With r2SCAN, we obtain for ilmenite-type VCuO3 in R-3 a volume at 300 K of 10.03 Å³/atom, a density at 300 K of 5.38 g/cm³ and a static bulk modulus of 163 GPa.